{"compound": "La2Pd4Ga3Sb", "space_group": "No. 115", "method": "r²SCAN", "unscreened Drude ħω_p [eV]": 3.87, "minimum unscreened plasma energy over polarizations [eV]": 2.20, "energy of the lowest plasmon mode [eV]": 12.27, "localised surface plasmon Q factor (−ε1/ε2) for 633 nm light": 0.48, "solar-weighted absorptance of an optically thick sample [%]": 38, "light transmittance τv of a 10 nm layer [%]": 35}
{"compound": "Hf2MoRu", "space_group": "No. 123", "method": "r²SCAN", "unscreened Drude ħω_p [eV]": 6.43, "minimum unscreened plasma energy over polarizations [eV]": 5.96, "energy of the lowest plasmon mode [eV]": 15.32, "localised surface plasmon Q factor (−ε1/ε2) for 633 nm light": 0.15, "solar-weighted absorptance of an optically thick sample [%]": 39, "light transmittance τv of a 10 nm layer [%]": 26}